| compound | symmetry | functional | distance to the next valence band of its spin [eV] |
|---|---|---|---|
| SrCr₃Ti₄O₁₂ | Im3̄ | r2SCAN+U | 0.00 |